DFT results

[DFT (r2SCAN)] Ba2PdPuO6 (Fm-3m): ΔE_hull = 36 meV per atom, cohesive energy per atom = 5.36 eV atom⁻¹, density = 8.09 g cm⁻³, E_form (SOC) = -2.554 eV atom⁻¹